DFT results

[DFT (r2SCAN)] InCa3N3 (Cmcm, no. 63): highest phonon frequency = 610 cm-1, highest longitudinal phonon frequency at gamma = 608 cm-1, mean phonon frequency = 279 cm-1, Debye temperature of the mean phonon frequency = 535 K, widest phonon gap = 8 cm-1, zero point energy = 51.9 meV/atom
[DFT (r2SCAN)] Ga5AgS8 (P-42m, no. 111): highest phonon frequency = 404 cm-1, highest longitudinal phonon frequency at gamma = 396 cm-1, mean phonon frequency = 221 cm-1, Debye temperature of the mean phonon frequency = 423 K, widest phonon gap = 17 cm-1, zero point energy = 41.0 meV/atom
[r2SCAN+U] MnNaCl3 (R-3, no. 148): highest phonon frequency = 275 cm-1, highest longitudinal phonon frequency at gamma = 275 cm-1, mean phonon frequency = 153 cm-1, Debye temperature of the mean phonon frequency = 294 K, widest phonon gap = 0 cm-1, zero point energy = 28.5 meV/atom
[DFT (r2SCAN)] TlZrF5 (P21/c): highest phonon frequency = 616 cm-1, mean phonon frequency = 247 cm-1, Debye temperature of the mean phonon frequency = 474 K, widest phonon gap = 12 cm-1, zero point energy = 46.0 meV/atom, isochoric specific heat at 298 K = 0.385 J/(g K)
[r2SCAN+U] Rb4Fe2O5 (C2/c): highest phonon frequency = 765 cm-1, highest longitudinal phonon frequency at gamma = 759 cm-1, mean phonon frequency = 237 cm-1, Debye temperature of the mean phonon frequency = 454 K, widest phonon gap = 58 cm-1, zero point energy = 44.0 meV/atom
[r2SCAN+rVV10] KBa4Bi3O (I4/mcm): highest phonon frequency = 322 cm-1, highest longitudinal phonon frequency at gamma = 320 cm-1, mean phonon frequency = 100 cm-1, Debye temperature of the mean phonon frequency = 192 K, widest phonon gap = 123 cm-1, zero point energy = 18.7 meV/atom
[DFT (r2SCAN)] δ′-SrSiO3: highest phonon frequency = 1096 cm-1, highest longitudinal phonon frequency at gamma = 1096 cm-1, mean phonon frequency = 433 cm-1, Debye temperature of the mean phonon frequency = 830 K, widest phonon gap = 123 cm-1, zero point energy = 80.5 meV/atom
[DFT (r2SCAN)] Co23Zr6 (Fm-3m, no. 225): highest phonon frequency = 319 cm-1, mean phonon frequency = 197 cm-1, Debye temperature of the mean phonon frequency = 378 K, widest phonon gap = 0 cm-1, zero point energy = 36.7 meV/atom, isochoric specific heat at 298 K = 0.351 J/(g K)
[DFT (r2SCAN)] YSF (Pnma): highest phonon frequency = 477 cm-1, mean phonon frequency = 226 cm-1, Debye temperature of the mean phonon frequency = 433 K, widest phonon gap = 0 cm-1, zero point energy = 41.9 meV/atom, isochoric specific heat at 298 K = 0.477 J/(g K)
[r2SCAN+rVV10] LuRbS2 (R-3m, no. 166): highest phonon frequency = 301 cm-1, highest longitudinal phonon frequency at gamma = 301 cm-1, mean phonon frequency = 163 cm-1, Debye temperature of the mean phonon frequency = 313 K, widest phonon gap = 40 cm-1, zero point energy = 30.4 meV/atom
[DFT (r2SCAN)] Ti5Se4 (I4/m, no. 87): highest phonon frequency = 311 cm-1, mean phonon frequency = 196 cm-1, Debye temperature of the mean phonon frequency = 375 K, widest phonon gap = 8 cm-1, zero point energy = 36.4 meV/atom, isochoric specific heat at 298 K = 0.373 J/(g K)
[DFT (r2SCAN)] Mg2Ag2F7 (Fd-3m, no. 227) (remark: has imaginary modes; may be too low, without LO-TO splitting): highest phonon frequency = 537 cm-1
[DFT (r2SCAN)] LiO3 (Imm2): highest phonon frequency = 1116 cm-1, highest longitudinal phonon frequency at gamma = 1116 cm-1, mean phonon frequency = 394 cm-1, Debye temperature of the mean phonon frequency = 757 K, widest phonon gap = 257 cm-1, zero point energy = 73.4 meV/atom
[DFT (r2SCAN)] BaHfP2O8 (P-3, no. 147): highest phonon frequency = 1202 cm-1, highest longitudinal phonon frequency at gamma = 1200 cm-1, mean phonon frequency = 460 cm-1, Debye temperature of the mean phonon frequency = 882 K, widest phonon gap = 344 cm-1, zero point energy = 85.5 meV/atom
[r2SCAN+U] Mn3P2O8 (P21/c, no. 14): highest phonon frequency = 1123 cm-1, mean phonon frequency = 449 cm-1, Debye temperature of the mean phonon frequency = 861 K, widest phonon gap = 320 cm-1, zero point energy = 83.5 meV/atom, isochoric specific heat at 298 K = 0.627 J/(g K)
[DFT (r2SCAN)] W2Ba3O9 (R-3c, no. 167): highest phonon frequency = 866 cm-1, mean phonon frequency = 321 cm-1, Debye temperature of the mean phonon frequency = 616 K, widest phonon gap = 111 cm-1, zero point energy = 59.7 meV/atom, isochoric specific heat at 298 K = 0.298 J/(g K)
[DFT (r2SCAN)] SnCaBa (P4/nmm, no. 129): highest phonon frequency = 216 cm-1, mean phonon frequency = 103 cm-1, Debye temperature of the mean phonon frequency = 198 K, widest phonon gap = 0 cm-1, zero point energy = 19.2 meV/atom, isochoric specific heat at 298 K = 0.246 J/(g K)
[r2SCAN+rVV10] Gd2BaS4 (Pnma, no. 62): highest phonon frequency = 327 cm-1, mean phonon frequency = 169 cm-1, Debye temperature of the mean phonon frequency = 324 K, widest phonon gap = 16 cm-1, zero point energy = 31.4 meV/atom, isochoric specific heat at 298 K = 0.282 J/(g K)
[DFT (r2SCAN)] Cs2WO4 (Pnma): highest phonon frequency = 939 cm-1, highest longitudinal phonon frequency at gamma = 939 cm-1, mean phonon frequency = 275 cm-1, Debye temperature of the mean phonon frequency = 528 K, widest phonon gap = 492 cm-1, zero point energy = 51.2 meV/atom
[r2SCAN+rVV10] InKBr4 (Pnna, no. 52): highest phonon frequency = 252 cm-1, highest longitudinal phonon frequency at gamma = 252 cm-1, mean phonon frequency = 101 cm-1, Debye temperature of the mean phonon frequency = 195 K, widest phonon gap = 57 cm-1, zero point energy = 18.9 meV/atom
[r2SCAN+U] V2Sr3O6 (P-1, no. 2): highest phonon frequency = 633 cm-1, mean phonon frequency = 300 cm-1, Debye temperature of the mean phonon frequency = 576 K, widest phonon gap = 7 cm-1, zero point energy = 55.9 meV/atom, isochoric specific heat at 298 K = 0.489 J/(g K)
[r2SCAN+U] FeSrTeO6 (C2, no. 5): highest phonon frequency = 726 cm-1, highest longitudinal phonon frequency at gamma = 725 cm-1, mean phonon frequency = 368 cm-1, Debye temperature of the mean phonon frequency = 705 K, widest phonon gap = 23 cm-1, zero point energy = 68.4 meV/atom
[DFT (r2SCAN)] BiTi8O7 (Cmmm) (remark: has imaginary modes; may be too low, without LO-TO splitting): highest phonon frequency = 568 cm-1
[r2SCAN+rVV10] FeGeOSe (Pca21, no. 29) (remark: has imaginary modes; may be too low, without LO-TO splitting): highest phonon frequency = 537 cm-1
[DFT (r2SCAN)] Fe2MoB4 (Immm, no. 71): highest phonon frequency = 830 cm-1, mean phonon frequency = 439 cm-1, Debye temperature of the mean phonon frequency = 842 K, widest phonon gap = 113 cm-1, zero point energy = 81.6 meV/atom, isochoric specific heat at 298 K = 0.479 J/(g K)
[DFT (r2SCAN)] orthorhombic EuF3: highest phonon frequency = 481 cm-1, highest longitudinal phonon frequency at gamma = 481 cm-1, mean phonon frequency = 247 cm-1, Debye temperature of the mean phonon frequency = 474 K, widest phonon gap = 0 cm-1, zero point energy = 46.0 meV/atom [expt.: Debye temperature = 283 K (from temperature dependence of Mössbauer spectra, 151Eu Mössbauer spectroscopy)]
[DFT (r2SCAN)] YAg6F12 (R-3) (remark: has imaginary modes; may be too low, without LO-TO splitting): highest phonon frequency = 492 cm-1
[DFT (r2SCAN)] CrMg6S8 (Fm-3m, no. 225): highest phonon frequency = 328 cm-1, mean phonon frequency = 216 cm-1, Debye temperature of the mean phonon frequency = 414 K, widest phonon gap = 0 cm-1, zero point energy = 40.2 meV/atom, isochoric specific heat at 298 K = 0.747 J/(g K)
[DFT (r2SCAN)] CuSi2P3 (Imm2, no. 44) (remark: may be too low, without LO-TO splitting): highest phonon frequency = 528 cm-1
[DFT (r2SCAN)] ordered Hf0.75Zr0.25O2 (P1, no. 1): highest phonon frequency = 790 cm-1, highest longitudinal phonon frequency at gamma = 790 cm-1, mean phonon frequency = 369 cm-1, Debye temperature of the mean phonon frequency = 708 K, widest phonon gap = 0 cm-1, zero point energy = 68.6 meV/atom
[DFT (r2SCAN)] Mn2PrSi2 (I4/mmm, no. 139): highest phonon frequency = 358 cm-1, mean phonon frequency = 207 cm-1, Debye temperature of the mean phonon frequency = 397 K, widest phonon gap = 52 cm-1, zero point energy = 38.5 meV/atom, isochoric specific heat at 298 K = 0.370 J/(g K)
[r2SCAN+rVV10] Ga3In2As3S3 (Pmm2, no. 25): highest phonon frequency = 390 cm-1, highest longitudinal phonon frequency at gamma = 390 cm-1, mean phonon frequency = 187 cm-1, Debye temperature of the mean phonon frequency = 359 K, widest phonon gap = 6 cm-1, zero point energy = 34.8 meV/atom